Calculated properties

1. CuAuZn2 (space group I4/mmm): r2SCAN number of electrons in occupied 3d states per Cu atom 9.8, band center ε_3d − E_F of occupied Cu states -3.13 eV, number of electrons in occupied 5d states per Au atom 9.8, band center ε_5d − E_F of occupied Au states -5.50 eV, number of electrons in occupied 3d states per Zn atom 10, band center ε_3d − E_F of occupied Zn states -7.89 eV
2. Ba6GaGe2 (space group Immm): r2SCAN number of electrons in occupied 5p states per Ba atom 6.0, band center ε_5p − E_F of occupied Ba states -14.09 eV, number of electrons in occupied 4s states per Ga atom 1.7, band center ε_4s − E_F of occupied Ga states -5.19 eV, number of electrons in occupied 4p states per Ga atom 3.1, band center ε_4p − E_F of occupied Ga states -0.61 eV
3. C6H6BrNO (space group P21/c): r²SCAN+rVV10 number of electrons in occupied 2p states per N atom 2.5, normalized first moment of the occupied N 2p projected density of states about the VBM -7.00 eV, number of electrons in occupied 4p states per Br atom 5.0, normalized first moment of the occupied Br 4p projected density of states about the VBM -2.61 eV
4. PdSnF6 (space group P-31c): r2SCAN number of electrons in occupied 2p states per F atom 5.6, normalized first moment of the occupied F 2p projected density of states about the VBM -3.37 eV